DFT results

According to r²SCAN+rVV10 with HSE06 band edges, Ir(001) on top of CeO₂(111) has an n-SBH of 0.92 eV.